At the DFT-PBE level, Pr3Ni4Ge4 in Immm shows a cell volume V of 420.9 Å³, a number of atoms in the cell of 22 and a volume per atom of 19.13 Å³.

According to DFT (LDA), CdHgS$_2$ in P-6m2 has a unit cell volume (8 atoms) of 203.9 Å³ and a volume per atom of 25.49 Å³.

At the SevenNet-l3i5 (machine-learned potential) level, KCuS in Cmcm shows a cell volume V of 370.2 Å³, a number of atoms in the cell of 12 and a volume per atom of 30.85 Å³.

At the PET-OMat-S (machine-learned potential) level, TaMnC in P-62m shows a unit-cell volume of 94.71 Å³ and a number of atoms in the cell of 9.

According to SOGGA, Rh$_2$Zn$_4$GeSi in P-6m2 has a volume of the conventional unit cell of 115.8 Å³ and a number of formula units Z of 1.

According to DFT-PBEsol, cubic gallium(III) arsenide has a unit cell volume (Z = 4) of 184.3 Å³.

According to DFT-r2SCAN, CaZnGe$_2$ in P-3m1 has a conventional cell volume of 174.1 Å³ and a number of atoms in the cell of 8.

According to r2SCAN+rVV10, delafossite cuprous aluminate in R-3m has a volume of the conventional unit cell (hexagonal axes, Z = 3) of 117.7 Å³.

According to DFT-r2SCAN, TiWNi$_2$Ir$_4$ in Amm2 has a unit cell volume (Z = 2) of 216.5 Å³ and a volume per atom of 13.53 Å³.

At the DFT-r2SCAN level, FeCo4Al3 in Im-3m shows a cell volume V (16 atoms) of 180.5 Å³.

At the DFT-r2SCAN level, MoNiP2 in P63/mmc shows a volume of the unit cell (Z = 2) of 107.0 Å³.

At the DFT-r2SCAN level, BaTiP$_2$S$_8$ in P-3 shows a cell volume (Z = 1) of 266.4 Å³ and a volume per atom of 22.20 Å³.

At the r2SCAN+rVV10 level, CaRuGe in P4/nmm shows a volume of the unit cell of 122.1 Å³ and a number of atoms in the cell of 6.

At the r2SCANh level, Ag2BeSiTe4 in I-4 shows a conventional cell volume of 447.8 Å³ and a number of atoms in the cell of 16.

According to DFT-r2SCAN, ScTiRu$_2$ in Fm-3m has a unit cell volume of 244.0 Å³ and a number of formula units Z of 4.

At the DFT-PBEsol level, Si$_3$Ge$_5$ in P3m1 shows a unit cell volume of 174.2 Å³ and a number of formula units Z of 1.

According to revPBE+D3(BJ), Zn2GeP2Cl2 in C2 has a cell volume V (Z = 2) of 302.5 Å³.

At the DFT-r2SCAN level, YNi$_2$ScO$_6$ in R3 shows a cell volume V (hexagonal axes, 30 atoms) of 312.9 Å³.

At the DFT-r2SCAN level, Ba5Sr3Ca2Zn2 in Imm2 shows a volume of the unit cell of 1160 Å³ and a number of formula units Z of 2.

At the DFT-r2SCAN level, Sn5SSe3Te in R3m shows a conventional cell volume (hexagonal axes, 30 atoms) of 845.5 Å³.

According to optB86b-vdW, tetragonal gadolinium dicarbide has a cell volume of 85.74 Å³ and a number of formula units Z of 2.

According to r2SCAN+U, Li$_3$Ni$_3$MnO$_8$ in C2/m has a conventional cell volume (Z = 2) of 270.3 Å³.

At the DFT-r2SCAN level, Eu$_2$Ir$_3$Ga$_9$ in Cmcm shows a cell volume of 955.4 Å³ and a number of formula units Z of 4.

At the DFT-r2SCAN level, KNaTiO3 in C2/c shows a unit cell volume of 341.5 Å³, a number of atoms in the cell of 24 and a volume per atom of 14.23 Å³.

According to r2SCAN+rVV10, AgCuSF$_6$ in P1 has a unit-cell volume of 951.8 Å³, a number of formula units Z of 8 and a volume per atom of 13.22 Å³.

At the DFT-r2SCAN level, Nd$_2$Al$_2$B$_9$ in I4/mmm shows a unit cell volume (Z = 4) of 624.5 Å³.

At the DFT-PBE level, rock-salt strontium telluride shows a conventional cell volume (Z = 4) of 305.7 Å³.

At the CHGNet 0.3.0 (machine-learned potential) level, wurtzite ZnTe in P63mc shows a cell volume (Z = 2) of 118.6 Å³.

According to DFT-r2SCAN, NdOs$_2$BeB in F222 has a cell volume of 635.6 Å³, a number of atoms in the cell of 40 and a volume per atom of 15.89 Å³.

At the PBE0 level, potassium hexafluoroosmate(V) (KOsF$_6$) in R-3 shows a volume of the unit cell (hexagonal axes) of 386.9 Å³ and a number of formula units Z of 3.

At the SG4 level, potassium metathiosilicate (K$_2$SiS$_3$) in C2/m shows a conventional cell volume of 652.7 Å³ and a number of atoms in the cell of 24.

According to DFT-PBEsol, CsGaOSe in Pmm2 has a unit cell volume (Z = 1) of 99.87 Å³ and a volume per atom of 24.97 Å³.